{"formula": "MnSb2O6", "sg": "P-31m", "xc": "r2SCAN+U", "crystallographic density Dx [g/cc]": 5.96, "energy relative to competing phases [meV per atom]": 27}